{"formula": "Na2InO2F", "sg": "Pmmn", "xc": "r2SCAN", "energy above hull [meV/atom]": 27, "cohesive energy [eV/atom]": 4.06, "density [g/cm³]": 4.79}
{"formula": "FrMgSbTe3", "sg": "P21/m", "xc": "r2SCAN+rVV10", "energy above hull [meV/atom]": 17, "density [g/cm³]": 5.23, "formation energy with spin-orbit coupling [eV/atom]": -0.749}
{"formula": "LaSF", "sg": "Pnma", "xc": "r2SCAN", "energy above hull [meV/atom]": 136, "cohesive energy [eV/atom]": 5.91, "density [g/cm³]": 4.63, "observed": "LaSF (tetragonal PbFCl type, P4/nmm): density 5.54 g/cm³ (X-ray density)"}
{"formula": "Na2GaCrO4", "sg": "P2/m", "xc": "r2SCAN+U", "energy above hull [meV/atom]": 10, "density [g/cm³]": 4.71}
{"formula": "BiCuPtSe3", "sg": "P2_12_12_1", "xc": "r2SCAN", "energy above hull [meV/atom]": 0.0, "cohesive energy [eV/atom]": 3.62, "density [g/cm³]": 8.54, "formation energy with spin-orbit coupling [eV/atom]": -0.341}
{"formula": "RaHfTeO6", "sg": "P-31c", "xc": "r2SCAN", "energy above hull [meV/atom]": 0.0, "cohesive energy [eV/atom]": 5.55, "density [g/cm³]": 6.94, "formation energy with spin-orbit coupling [eV/atom]": -2.525}
{"formula": "Fr3PdF5", "sg": "P4/mbm", "xc": "r2SCAN", "energy above hull [meV/atom]": 0.0, "density [g/cm³]": 6.57, "formation energy with spin-orbit coupling [eV/atom]": -2.434}
{"formula": "K2Ge3Te5", "sg": "C2/m", "xc": "r2SCAN+rVV10", "energy above hull [meV/atom]": 45, "cohesive energy [eV/atom]": 3.09, "density [g/cm³]": 4.67, "formation energy with spin-orbit coupling [eV/atom]": -0.434}
{"formula": "RbLiZrSe3", "sg": "P2_1/m", "xc": "r2SCAN+rVV10", "energy above hull [meV/atom]": 0.0, "cohesive energy [eV/atom]": 4.33, "density [g/cm³]": 4.33}
{"formula": "C16H14F2O3S", "sg": "P1", "xc": "r2SCAN+rVV10", "energy above hull [meV/atom]": 297, "cohesive energy [eV/atom]": 4.93, "density [g/cm³]": 1.58}
{"formula": "Na4MoO2N2", "sg": "P-1", "xc": "r2SCAN", "energy above hull [meV/atom]": 0.0, "cohesive energy [eV/atom]": 4.05, "density [g/cm³]": 3.08}
{"formula": "BaRuF6", "sg": "P-1", "xc": "r2SCAN", "energy above hull [meV/atom]": 0.0, "cohesive energy [eV/atom]": 4.62, "density [g/cm³]": 5.14}
{"formula": "ZnInBr3", "sg": "P1", "xc": "r2SCAN+rVV10", "energy above hull [meV/atom]": 22, "cohesive energy [eV/atom]": 2.64, "density [g/cm³]": 4.50}
{"formula": "Sc2I2Br", "sg": "C2/m", "xc": "r2SCAN+rVV10", "energy above hull [meV/atom]": 1, "cohesive energy [eV/atom]": 3.89, "density [g/cm³]": 4.36, "formation energy with spin-orbit coupling [eV/atom]": -1.314}
{"formula": "Sr8Ag", "sg": "I4/mmm", "xc": "r2SCAN", "energy above hull [meV/atom]": 108, "cohesive energy [eV/atom]": 1.87, "density [g/cm³]": 3.02}
{"formula": "C14H8MnN8", "sg": "C2/c", "xc": "r2SCAN+rVV10", "energy above hull [meV/atom]": 252, "cohesive energy [eV/atom]": 5.37, "density [g/cm³]": 1.62}
{"formula": "Sr3CuIrO6", "sg": "C2/c", "xc": "r2SCAN", "energy above hull [meV/atom]": 0.0, "cohesive energy [eV/atom]": 5.16, "density [g/cm³]": 6.73, "formation energy with spin-orbit coupling [eV/atom]": -2.130}
{"formula": "GeAt2", "sg": "R-3m", "xc": "r2SCAN+rVV10", "energy above hull [meV/atom]": 0.0, "density [g/cm³]": 7.17, "formation energy with spin-orbit coupling [eV/atom]": -0.083}
{"formula": "Pu2O5", "sg": "C2/c", "xc": "r2SCAN+U", "energy above hull [meV/atom]": 89, "density [g/cm³]": 8.38}
{"formula": "Pb2MnSnCl8", "sg": "P2/m", "xc": "r2SCAN+U+rVV10", "energy above hull [meV/atom]": 70, "density [g/cm³]": 4.21, "formation energy with spin-orbit coupling [eV/atom]": -1.264}
{"formula": "BaCu(TeO3)2", "sg": "C2/c", "xc": "r2SCAN", "energy above hull [meV/atom]": 21, "cohesive energy [eV/atom]": 4.27, "density [g/cm³]": 5.14, "formation energy with spin-orbit coupling [eV/atom]": -1.513}
{"formula": "AgPtInO4", "sg": "Imma", "xc": "r2SCAN", "energy above hull [meV/atom]": 103, "cohesive energy [eV/atom]": 4.13, "density [g/cm³]": 8.47, "formation energy with spin-orbit coupling [eV/atom]": -0.957}
{"formula": "BiCrO4", "sg": "Cmmm", "xc": "r2SCAN+U", "energy above hull [meV/atom]": 145, "density [g/cm³]": 7.64, "formation energy with spin-orbit coupling [eV/atom]": -1.475}
{"formula": "TlW(PO4)2", "sg": "P-1", "xc": "r2SCAN+U", "energy above hull [meV/atom]": 9, "density [g/cm³]": 5.41}
{"formula": "GaAm2SbO7", "sg": "Imma", "xc": "r2SCAN", "energy above hull [meV/atom]": 0.0, "cohesive energy [eV/atom]": 5.24, "density [g/cm³]": 9.40, "formation energy with spin-orbit coupling [eV/atom]": -2.547}
{"formula": "C4H5O3F3", "sg": "P-1", "xc": "r2SCAN+rVV10", "energy above hull [meV/atom]": 188, "cohesive energy [eV/atom]": 4.58, "density [g/cm³]": 1.87}
{"formula": "ZnBeSe2", "sg": "Pna2_1", "xc": "r2SCAN", "energy above hull [meV/atom]": 13, "cohesive energy [eV/atom]": 3.46, "density [g/cm³]": 4.88}
{"formula": "KIn3I8", "sg": "C2/m", "xc": "r2SCAN+rVV10", "energy above hull [meV/atom]": 48, "cohesive energy [eV/atom]": 2.45, "density [g/cm³]": 4.18, "formation energy with spin-orbit coupling [eV/atom]": -0.733}
{"formula": "Cs2SnBr5Cl", "sg": "I4mm", "xc": "r2SCAN+rVV10", "energy above hull [meV/atom]": 2, "cohesive energy [eV/atom]": 3.05, "density [g/cm³]": 4.43, "formation energy with spin-orbit coupling [eV/atom]": -1.524}
{"formula": "Ra2MnAs2", "sg": "Ibam", "xc": "r2SCAN+rVV10", "energy above hull [meV/atom]": 0.0, "cohesive energy [eV/atom]": 3.66, "density [g/cm³]": 6.70, "formation energy with spin-orbit coupling [eV/atom]": -1.073}
{"formula": "p-dichlorobenzene (C6H4Cl2)", "sg": "P2_1/c", "xc": "r2SCAN+rVV10", "energy above hull [meV/atom]": 184, "cohesive energy [eV/atom]": 4.93, "density [g/cm³]": 1.67}
{"formula": "Ca2GeB2O7", "sg": "P-42_1m", "xc": "r2SCAN", "energy above hull [meV/atom]": 0.0, "cohesive energy [eV/atom]": 6.14, "density [g/cm³]": 3.76}